Calculated properties

formula, space group, method, result
NdScO3, Pnma, r²SCAN, cell volume V 259.4 Å³; number of atoms in the cell 20
indium bismuthide (InBi), P4/nmm, r²SCAN+rVV10, cell volume V (4 atoms) 122.0 Å³